Calculations on BiZnMgSbN4 (Pc) (ε_biax = +1% in the (001) plane) with HSE06 yield a calculated band-gap energy of 1.73 eV.